Compound  Symmetry  Theory  Result
Mg3CdO4  Cmmm  DFT (r2SCAN)  rms displacement along one axis at 0 K (Mg) 0.050 Å; rms displacement along one axis at 0 K (Cd) 0.033 Å; rms displacement along one axis at 0 K (O) 0.054 Å
Y2ZrO5  Pnma  DFT (r2SCAN)  rms displacement along one axis at 0 K (Y) 0.034 Å; rms displacement along one axis at 0 K (Zr) 0.031 Å; rms displacement along one axis at 0 K (O) 0.053 Å
Ir2TiMg  Fm-3m, No. 225  DFT (r2SCAN)  rms displacement along one axis at 0 K (Mg) 0.047 Å; rms displacement along one axis at 0 K (Ti) 0.038 Å; rms displacement along one axis at 0 K (Ir) 0.027 Å
Sn2MnZnO6  R3, No. 146  r²SCAN+U  rms displacement along one axis at 0 K (Zn) 0.044 Å; rms displacement along one axis at 0 K (Mn) 0.043 Å; rms displacement along one axis at 0 K (Sn) 0.031 Å; rms displacement along one axis at 0 K (O) 0.054 Å
V2CaO4  P21/c, No. 14  r²SCAN+U  rms displacement along one axis at 0 K (Ca) 0.044 Å; rms displacement along one axis at 0 K (V) 0.037 Å; rms displacement along one axis at 0 K (O) 0.052 Å
CuNa2SbS3  P21/c, No. 14  DFT (r2SCAN)  rms displacement along one axis at 0 K (Na) 0.079 Å; rms displacement along one axis at 0 K (Cu) 0.056 Å; rms displacement along one axis at 0 K (Sb) 0.041 Å; rms displacement along one axis at 0 K (S) 0.058 Å
Tm2OS2  P21/c, No. 14  DFT (r2SCAN)  rms displacement along one axis at 0 K (Tm) 0.032 Å; rms displacement along one axis at 0 K (O) 0.052 Å; rms displacement along one axis at 0 K (S) 0.049 Å
IrPtZnO6  P-31c, No. 163  DFT (r2SCAN)  rms displacement along one axis at 0 K (Zn) 0.045 Å; rms displacement along one axis at 0 K (Pt) 0.026 Å; rms displacement along one axis at 0 K (Ir) 0.026 Å; rms displacement along one axis at 0 K (O) 0.052 Å
SnCu3  P63/mmc, No. 194  DFT (r2SCAN)  rms displacement along one axis at 0 K (Cu) 0.048 Å; rms displacement along one axis at 0 K (Sn) 0.037 Å
PbSb2Te4  R-3m, No. 166  r²SCAN+rVV10  rms displacement along one axis at 0 K (Pb) 0.040 Å; rms displacement along one axis at 0 K (Sb) 0.045 Å; rms displacement along one axis at 0 K (Te) 0.041 Å
Ti2ZnLa2O8  P-4m2, No. 115  DFT (r2SCAN)  rms displacement along one axis at 0 K (La) 0.032 Å; rms displacement along one axis at 0 K (Zn) 0.045 Å; rms displacement along one axis at 0 K (Ti) 0.038 Å; rms displacement along one axis at 0 K (O) 0.058 Å
VCr3Mg2S8  R-3m, No. 166  DFT (r2SCAN)  rms displacement along one axis at 0 K (Mg) 0.056 Å; rms displacement along one axis at 0 K (Cr) 0.042 Å; rms displacement along one axis at 0 K (V) 0.045 Å; rms displacement along one axis at 0 K (S) 0.050 Å
ScRuSi  P-62m  DFT (r2SCAN)  rms displacement along one axis at 0 K (Sc) 0.042 Å; rms displacement along one axis at 0 K (Ru) 0.032 Å; rms displacement along one axis at 0 K (Si) 0.046 Å
CrGaCu2O4  P-3m1, No. 164  r²SCAN+U  rms displacement along one axis at 0 K (Cu) 0.047 Å; rms displacement along one axis at 0 K (Ga) 0.036 Å; rms displacement along one axis at 0 K (Cr) 0.036 Å; rms displacement along one axis at 0 K (O) 0.050 Å
NiTaB2  Pnma, No. 62  DFT (r2SCAN)  rms displacement along one axis at 0 K (Ta) 0.026 Å; rms displacement along one axis at 0 K (Ni) 0.036 Å; rms displacement along one axis at 0 K (B) 0.053 Å
Ga5Ca3  Cmcm, No. 63  DFT (r2SCAN)  rms displacement along one axis at 0 K (Ca) 0.053 Å; rms displacement along one axis at 0 K (Ga) 0.045 Å
WLiNa3O5  P-1, No. 2  DFT (r2SCAN)  rms displacement along one axis at 0 K (Na) 0.061 Å; rms displacement along one axis at 0 K (Li) 0.087 Å; rms displacement along one axis at 0 K (W) 0.029 Å; rms displacement along one axis at 0 K (O) 0.056 Å
AlMg2AgS4  I-42m, No. 121  DFT (r2SCAN)  rms displacement along one axis at 0 K (Ag) 0.054 Å; rms displacement along one axis at 0 K (Mg) 0.060 Å; rms displacement along one axis at 0 K (Al) 0.052 Å; rms displacement along one axis at 0 K (S) 0.054 Å
Sr2MnWO6  P21/c  r²SCAN+U  rms displacement along one axis at 0 K (Sr) 0.042 Å; rms displacement along one axis at 0 K (Mn) 0.042 Å; rms displacement along one axis at 0 K (W) 0.027 Å; rms displacement along one axis at 0 K (O) 0.060 Å
NbSbF10  P-1, No. 2  r²SCAN+rVV10  rms displacement along one axis at 0 K (Nb) 0.043 Å; rms displacement along one axis at 0 K (Sb) 0.040 Å; rms displacement along one axis at 0 K (F) 0.072 Å
Ba3La2C5O15F2  C2/m, No. 12  DFT (r2SCAN)  rms displacement along one axis at 0 K (Ba) 0.039 Å; rms displacement along one axis at 0 K (La) 0.033 Å; rms displacement along one axis at 0 K (C) 0.052 Å; rms displacement along one axis at 0 K (O) 0.064 Å; rms displacement along one axis at 0 K (F) 0.071 Å
Mn3Mg8O11  R-3m, No. 166  r²SCAN+U  rms displacement along one axis at 0 K (Mg) 0.048 Å; rms displacement along one axis at 0 K (Mn) 0.042 Å; rms displacement along one axis at 0 K (O) 0.052 Å
RhSr2BaO5  Immm, No. 71  DFT (r2SCAN)  rms displacement along one axis at 0 K (Ba) 0.039 Å; rms displacement along one axis at 0 K (Sr) 0.037 Å; rms displacement along one axis at 0 K (Rh) 0.030 Å; rms displacement along one axis at 0 K (O) 0.060 Å
Fe2Cs3F9  P63/mmc, No. 194  r²SCAN+U  rms displacement along one axis at 0 K (Cs) 0.048 Å; rms displacement along one axis at 0 K (Fe) 0.046 Å; rms displacement along one axis at 0 K (F) 0.071 Å
NpK3O4  P2/c, No. 13  DFT (r2SCAN)  rms displacement along one axis at 0 K (K) 0.064 Å; rms displacement along one axis at 0 K (Np) 0.029 Å; rms displacement along one axis at 0 K (O) 0.061 Å
Mn2HfWO8  Cmmm  r²SCAN+U  rms displacement along one axis at 0 K (Mn) 0.038 Å; rms displacement along one axis at 0 K (Hf) 0.031 Å; rms displacement along one axis at 0 K (W) 0.027 Å; rms displacement along one axis at 0 K (O) 0.054 Å
Mg4Sb2O9  P-3c1  DFT (r2SCAN)  rms displacement along one axis at 0 K (Mg) 0.049 Å; rms displacement along one axis at 0 K (Sb) 0.028 Å; rms displacement along one axis at 0 K (O) 0.052 Å
NiGeSbO6  P-31c, No. 163  r²SCAN+U  rms displacement along one axis at 0 K (Ni) 0.041 Å; rms displacement along one axis at 0 K (Ge) 0.035 Å; rms displacement along one axis at 0 K (Sb) 0.030 Å; rms displacement along one axis at 0 K (O) 0.053 Å
Ag2LaSi2  I4/mmm, No. 139  DFT (r2SCAN)  rms displacement along one axis at 0 K (La) 0.035 Å; rms displacement along one axis at 0 K (Ag) 0.041 Å; rms displacement along one axis at 0 K (Si) 0.051 Å
CuLaO3  Pbcm, No. 57  DFT (r2SCAN)  rms displacement along one axis at 0 K (La) 0.032 Å; rms displacement along one axis at 0 K (Cu) 0.037 Å; rms displacement along one axis at 0 K (O) 0.057 Å
AuScGe  F-43m, No. 216  DFT (r2SCAN)  rms displacement along one axis at 0 K (Sc) 0.044 Å; rms displacement along one axis at 0 K (Au) 0.033 Å; rms displacement along one axis at 0 K (Ge) 0.040 Å
ScGaO3  R-3  DFT (r2SCAN)  rms displacement along one axis at 0 K (Sc) 0.040 Å; rms displacement along one axis at 0 K (Ga) 0.036 Å; rms displacement along one axis at 0 K (O) 0.053 Å